First-principles data

r2SCAN+rVV10 run on CsKCuCl4 (space group P21/m) finished: hull distance = 33 meV per atom, atomisation energy per atom = 3.26 eV per atom, D_calc = 3.12 g/cc